First-principles data

Hf2 Sn1 (No. 65), under biaxial strain of +2% in the (100) plane, other dimensions fixed | DFT (r2SCAN) | mean distance to the nearest neighbour: 3.054 Å | shortest distance from Hf to its first shell of neighbours: 3.048 Å | longest distance from Hf to its first shell of neighbours: 3.344 Å